Computed values

## KSrSb [P4/nmm, tetragonal]
AM05 results
average volume per atom: 43.3 Å³/atom

## LaInMo₂O₈ [P3̄m1, trigonal]
r2SCAN+U results
5d-projected electron count per La site in the occupied bands: 1.0
mean energy of the filled lanthanum 5d states measured from the valence band edge: -3.53 eV
4f-projected electron count per La site in the occupied bands: 0.2
mean energy of the filled lanthanum 4f states measured from the valence band edge: -2.52 eV
5s-projected electron count per In site in the occupied bands: 1.9
mean energy of the filled indium 5s states measured from the valence band edge: -1.00 eV

## YZr₈ [I4/mmm, tetragonal]
DFT-r2SCAN results
V_zz at the Y nucleus: -0.58 ×10²¹ V/m²
yttrium electric field gradient (EFG) asymmetry parameter: 0.00

## Sr2BN2F [Pnma], (210) surface
DFT-r2SCAN results
surface ionization potential: 3.80 eV

## titanic chloride [I4̄2m, tetragonal]
LMBJ results
calculated band gap E_g: 4.05 eV

## La₄SnGeO [Cmcm, orthorhombic]
DFT-r2SCAN results
density of states at the Fermi level with spin-orbit coupling: 0.72 per eV per atom

## Sc₅Pt₄Sn [P4/mmm, tetragonal], substitutional Zr impurity at the Sc site (site 3 of 3), 1 in every 20 substituted
DFT-r2SCAN results
lattice parameter a: 3.278 Å
c: 17.52 Å
mean dopant–neighbour distance over the 13 closest atoms: 3.121 Å
lattice volume change on a per-atom basis: 0.042 %

## YNiIrGe2 [P4/nmm]
DFT-r2SCAN results
K_0: 154 GPa

## strontium gallium tantalate [I4/m, tetragonal], H interstitial defect, defect formation energy minimized over growth conditions
r2SCAN with HSE06 band edges results
remark: further charges may be stable
defect formation energy at the valence band maximum (q = +1): -1.28 eV
defect formation energy at the valence band maximum (q = -1): 6.66 eV

## yavapaiite-type BaGe(PO4)2 [C2/m], N on O's site, site 8j at 0.02 0.25 0.32
r2SCAN with HSE06 band edges results
remark: further charges may be stable
unpaired electron count at charge 0: 1
unpaired electron count at charge -1: 0.00

## ordered Ga₀.₂₅Al₀.₇₅As [P4̄3m, cubic], As self-interstitial, defect formation energy minimized over growth conditions
r2SCAN with HSE06 band edges results
remark: further charges may be stable
defect formation energy at the valence band maximum (q = +3): 2.78 eV
defect formation energy at the valence band maximum (q = +2): 2.65 eV
defect formation energy at the valence band maximum (q = +1): 2.46 eV
defect formation energy at the valence band maximum (q = 0): 3.63 eV
defect formation energy at the valence band maximum (q = -1): 4.62 eV

## MgBeTe₂ [P4̄m2, tetragonal], holes
HSE06+SOC results
S (900 K, doping 1e+18 cm⁻³): 637 μV K⁻¹
S (900 K, doping 1e+19 cm⁻³): 440 μV K⁻¹
S (900 K, doping 1e+20 cm⁻³): 258 μV K⁻¹
S (900 K, doping 1e+21 cm⁻³): 116 μV K⁻¹